{"formula": "ordered In0.25Al0.75As", "sg": "P-43m", "case": "hole-type charge carriers", "xc": "r²SCAN with spin–orbit coupling", "largest ratio of power factor to scattering time at 300 K [×10¹⁰ W/(m K² s)]": 10, "largest ratio of power factor to scattering time at 600 K [×10¹⁰ W/(m K² s)]": 38, "largest ratio of power factor to scattering time at 900 K [×10¹⁰ W/(m K² s)]": 74}
{"formula": "Y5Mg13Cu5", "sg": "Cmcm", "xc": "r2SCAN", "DOS at EF [per eV per atom]": 0.54}
{"formula": "MnOF", "sg": "Pm", "xc": "r²SCAN+U", "net spin moment [Bohr magnetons per atom]": 0.67}
{"formula": "marcasite-type RuTe2", "sg": "Pnnm", "case": "Se on Te's site, in the growth that favours it most", "xc": "r²SCAN with HSE06 band edges", "ΔHf (EF = E_VBM + Eg/2) [eV]": 0.28}
{"formula": "Cs2Cu3ZrF12", "sg": "R-3m", "case": "(0001) surface, ending in Cs over 3 F, from the bulk band edges", "xc": "r2SCAN", "surface electron affinity χ [eV]": 4.80}
{"formula": "LiTlSnS2", "sg": "C2/m", "xc": "HSE06", "calculated energy gap [eV]": 0.92}
{"formula": "Ca3Ni7B2", "sg": "R-3m", "xc": "r2SCAN", "mass per unit volume [g/cm³]": 5.80, "formation energy ΔEcp relative to the most competing phases [meV atom⁻¹]": -31, "cohesive energy per atom [eV atom⁻¹]": 4.57, "Fermi-level density of states [per eV per atom]": 0.21}
{"formula": "δ-Ga", "sg": "R-3m", "xc": "r2SCAN", "interband ε2 at 0.5 eV": 293, "interband ε2 at 0.75 eV": 173, "interband ε2 at 1 eV": 120, "interband ε2 at 1.25 eV": 82, "interband ε2 at 1.5 eV": 55, "interband ε2 at 2 eV": 27}
{"formula": "MoCr3Ga2C2", "sg": "P3m1", "xc": "r²SCAN with spin–orbit coupling", "Mo orbital magnetic moment (spin quantization axis along c) [μB]": -0.005, "orbital moment of Mo for a-axis magnetisation [μB]": -0.001}
{"formula": "Sr4PdCu3", "sg": "Pmm2", "xc": "r2SCAN", "CIE 1976 lightness": 80, "a* value": 0.00, "colour coordinate b*": 12, "colour coordinate C* (CIELAB)": 12}
{"formula": "Ti2MnGa2", "sg": "P4/mbm", "xc": "r2SCAN", "interband ε2 at 0.5 eV": 44, "interband ε2 at 0.75 eV": 33, "interband ε2 at 1 eV": 29, "interband ε2 at 1.25 eV": 26, "interband ε2 at 1.5 eV": 22, "interband ε2 at 2 eV": 23}
{"formula": "Rb3AlO3", "sg": "C2/m", "xc": "r2SCAN", "remark": "without LO-TO splitting", "highest optical phonon frequency at Γ [cm-1]": 743}
{"formula": "ZrTaNi2", "sg": "Amm2", "xc": "r2SCAN", "remark": "metallic, and in good metals electrons carry most of the heat", "Pugh's ductility index (B/G)": 4.16, "vl [km s⁻¹]": 4.77, "shear wave velocity [km s⁻¹]": 2.04, "mean acoustic wave velocity [km s⁻¹]": 2.30, "θD [K]": 275, "κL,min [W/(m·K)]": 0.80}
{"formula": "Rb4Zn2PbSn", "sg": "Amm2", "case": "Sn_Pb^0 center, supercell size: 32 atoms", "xc": "HSE06", "calculated largest energy gap near the Fermi level [eV]": 0.733, "calculated electronic gap between occupied and empty levels [eV]": 0.733}
{"formula": "Ga4C3", "sg": "R-3m", "xc": "PBEsol", "wavenumber of the lowest-lying optical phonon at the Brillouin zone centre (negative if imaginary) [cm-1]": 95.02}
{"formula": "GaAlBAs3", "sg": "Imm2", "case": "(100) surface plane, 3.8 Å thin film", "xc": "r2SCAN", "surface electron affinity χ [eV]": 3.69}